According to DFT-r2SCAN, Bi<sub>4</sub>H<sub>2</sub>OSr<sub>8</sub> in I4/mmm has a cell volume V of 898.2 Å³ and a number of atoms in the cell of 30.